Computed values

| Crystal | Space group | Method | Cell volume (Z = 2) [Å³] | Volume per atom [Å³] |
|---|---|---|---|---|
| CdGa<sub>4</sub>Sb<sub>4</sub>Se | Imm2 | HSE06+D3 | 552.8 | 27.64 |